Simulation summary

Ti₂In₂N (R3̄m) was studied in r²SCAN, where its ωp (E ∥ a) equals 4.3 eV and its ħω_p,c equals 2.5 eV. Within r²SCAN, PdTeI (P4₂/mmc) is found to have an intraband plasma frequency Ωp of 3.9 eV, a ⟨v_F²⟩^(1/2) of 0.85 ×10⁶ m/s, a sum of the spin-up and spin-down DOS at the Fermi energy of 0.25 per eV per atom, a total e–ph coupling constant of 0.59, a transport e-ph coupling strength (λtr) of 0.95 and a λtr-weighted median phonon energy of 6.1 meV. SrPdIn₂ (Cmcm) was studied in r²SCAN, where its intraband plasma frequency Ωp equals 4.4 eV, its ⟨v_F²⟩^(1/2) equals 0.66 ×10⁶ m/s, its sum of the spin-up and spin-down DOS at the Fermi energy equals 0.42 per eV per atom, its total e–ph coupling constant equals 0.37, its transport e-ph coupling strength (λtr) equals 0.36 and its λtr-weighted median phonon energy equals 9.9 meV. Within r²SCAN, Zr₄Rh₇Ge₆ (Im3̄m) is found to have an intraband plasma frequency Ωp of 2.1 eV, a ⟨v_F²⟩^(1/2) of 0.29 ×10⁶ m/s, a sum of the spin-up and spin-down DOS at the Fermi energy of 0.32 per eV per atom, a total e–ph coupling constant of 0.34, a transport e-ph coupling strength (λtr) of 0.37 and a λtr-weighted median phonon energy of 18 meV.